Heusler Ni₂ScSn by DFT (r2SCAN) → phonon energy at 50% accumulation of the 77 K electrical resistivity 11 meV
inverse perovskite CInTi₃ by DFT (r2SCAN) → phonon energy at 50% accumulation of the 77 K electrical resistivity 14 meV